Crystal & Symmetry & Functional & Volume of the conventional unit cell (16 atoms) [Å³] \\
\hline
hexagonal Hf5 Sn3 & P6$_3$/mcm, no. 193 & vdW-DF3-opt2 & 345.3 \\